r2SCAN+rVV10 predicts that La4N2Te3 (space group Pnma) has an average phonon frequency of the La atoms of 119 1/cm, an average phonon frequency of the N atoms of 402 1/cm and an average phonon frequency of the Te atoms of 92 1/cm.

r2SCAN+U gives ScCrO4 (scandium chromium oxide) (space group Fddd) an average phonon frequency of the Sc atoms of 227 1/cm, an average phonon frequency of the Cr atoms of 395 1/cm and an average phonon frequency of the O atoms of 417 1/cm.

r2SCAN gives LaB2O4Cl (space group P-1) an average phonon frequency of the La atoms of 124 1/cm, an average phonon frequency of the B atoms of 907 1/cm, an average phonon frequency of the O atoms of 531 1/cm and an average phonon frequency of the Cl atoms of 154 1/cm.

r2SCAN predicts that Mg(IO3)2 (magnesium iodate) (space group P21) has an average phonon frequency of the Mg atoms of 305 1/cm, an average phonon frequency of the I atoms of 199 1/cm and an average phonon frequency of the O atoms of 420 1/cm.

r2SCAN+U predicts that LiSrNiF6 (space group P-31c) has an average phonon frequency of the Li atoms of 346 1/cm, an average phonon frequency of the Sr atoms of 133 1/cm, an average phonon frequency of the Ni atoms of 291 1/cm and an average phonon frequency of the F atoms of 277 1/cm.

r2SCAN predicts that Cu2CdSiS4 (space group I-42m) has an average phonon frequency of the Cu atoms of 112 1/cm, an average phonon frequency of the Cd atoms of 96 1/cm, an average phonon frequency of the Si atoms of 379 1/cm and an average phonon frequency of the S atoms of 278 1/cm.

r2SCAN gives CaCu5-type SrCu5 (space group P6/mmm) an average phonon frequency of the Sr atoms of 121 1/cm and an average phonon frequency of the Cu atoms of 145 1/cm.

r2SCAN predicts that Bi2MgHfO6 (bismuth magnesium hafnium oxide) (space group P21/c) has an average phonon frequency of the Bi atoms of 97 1/cm, an average phonon frequency of the Mg atoms of 299 1/cm, an average phonon frequency of the Hf atoms of 153 1/cm and an average phonon frequency of the O atoms of 372 1/cm.

r2SCAN gives InZr3F15 (indium zirconium fluoride) (space group R-3c) an average phonon frequency of the In atoms of 189 1/cm, an average phonon frequency of the Zr atoms of 252 1/cm and an average phonon frequency of the F atoms of 310 1/cm.

r2SCAN+rVV10 predicts that Ba3VS5 (barium vanadium sulfide) (space group Pnma) has an average phonon frequency of the Ba atoms of 83 1/cm, an average phonon frequency of the V atoms of 292 1/cm and an average phonon frequency of the S atoms of 203 1/cm.

r2SCAN gives Ag6ZnF12 (silver zinc fluoride) (space group R-3) a first moment of the normalized phonon density of states of 187 1/cm, a Debye characteristic temperature from the first moment of the phonon spectrum of 358 K, a largest frequency gap in the phonon band structure of 48 1/cm, a zero-point vibrational energy of 34.7 meV per atom and a constant-volume specific heat (Cv, 298 K) of 0.463 kJ/(kg K).

r2SCAN+rVV10 predicts that BaCaTe2 (barium calcium telluride) (space group R-3m) has an average phonon frequency of the Ba atoms of 85 1/cm, an average phonon frequency of the Ca atoms of 149 1/cm and an average phonon frequency of the Te atoms of 88 1/cm.